DFT results

## PtSe₂ (R3̄m, no. 166)
r2SCAN+rVV10 results
unit cell volume (hexagonal axes): 204.6 Å³
number of formula units Z: 3
volume per atom: 22.74 Å³

## NbBiPb₂O₆ (Pmm2, no. 25)
rVV10 results
unit cell volume (10 atoms): 173.6 Å³

## TaLi₃Se₄ (P4̄3m, no. 215)
DFT-PBEsol results
unit cell volume: 238.9 Å³
number of formula units Z: 1
volume per atom: 29.86 Å³

## AlNi₂Ge₃ (C222₁, no. 20)
DFT-PBEsol results
unit cell volume: 341.3 Å³
number of formula units Z: 4

## Ag2ZnPbTe4 (I-42m)
MACE-MPA-0 (machine-learned potential) results
unit cell volume: 542.2 Å³
number of atoms in the cell: 16

## Ag₂BaO₂ (I4₁/amd, no. 141)
DFT (r2SCAN) results
unit cell volume: 371.6 Å³
number of atoms in the cell: 20
volume per atom: 18.58 Å³

## zero-dimensional perovskite Cs4PbBr6 (R-3c)
BLYP results
unit cell volume (hexagonal axes, 66 atoms): 3264 Å³

## AgTeSe₄ (P2/c, no. 13)
r2SCAN+rVV10 results
unit cell volume (Z = 2): 324.2 Å³

## CrNbF₆ (P4/mmm, no. 123)
PET-OMat-S (machine-learned potential) results
unit cell volume: 143.0 Å³
number of atoms in the cell: 8

## Ti6Ga2As (P-62m)
OFR2 results
unit cell volume: 144.5 Å³
number of atoms in the cell: 9
volume per atom: 16.06 Å³

## AgPt₃ (Pmm2, no. 25)
hybrid DFT (HSE06) results
unit cell volume (Z = 1): 62.57 Å³
volume per atom: 15.64 Å³

## TiHfSi₂ (Pmc2₁, no. 26)
DFT (LDA) results
unit cell volume: 245.5 Å³
number of formula units Z: 4
volume per atom: 15.34 Å³

## Nb2MoO6 (P2/c)
r2SCAN+U results
unit cell volume (18 atoms): 214.7 Å³

## VMo₂S₃Se₃ (Cm, no. 8)
rev-vdW-DF2 results
unit cell volume (Z = 2): 338.5 Å³
volume per atom: 18.80 Å³

## Al₂CuTi₃ (Pm, no. 6)
DFT-PBEsol results
unit cell volume (Z = 1): 91.81 Å³
volume per atom: 15.30 Å³

## SnAlGaMgAs₄ (Pc, no. 7)
r2SCAN+rVV10 results
unit cell volume: 397.6 Å³
number of atoms in the cell: 16
volume per atom: 24.85 Å³

## Ti₂PS (P6₃/mmc, no. 194)
DFT-PBE results
unit cell volume: 122.6 Å³
number of formula units Z: 2

## Mo₃Ta (C2/m, no. 12)
PET-MAD-S 1.6 (machine-learned potential) results
unit cell volume: 259.5 Å³
number of formula units Z: 4

## GaICl (C2/m, no. 12)
r2SCAN+rVV10 results
unit cell volume: 406.4 Å³
number of formula units Z: 4

## Sc₂CO (Pmmn, no. 59)
DFT (r2SCAN) results
unit cell volume (8 atoms): 95.68 Å³

## Li₂Na₂K₄Te₃Se (Fmm2, no. 42)
PET-OMat-S (machine-learned potential) results
unit cell volume: 1535 Å³
number of formula units Z: 4

## Lu2PdZn (Fm-3m)
DFT (r2SCAN) results
unit cell volume (16 atoms): 325.1 Å³

## CsPbBr2Cl (Cmc21)
DFT-PBEsol results
unit cell volume: 712.3 Å³
number of atoms in the cell: 20
volume per atom: 35.61 Å³

## ScSnTe (P4/nmm)
r2SCAN+rVV10 results
unit cell volume: 149.4 Å³
number of atoms in the cell: 6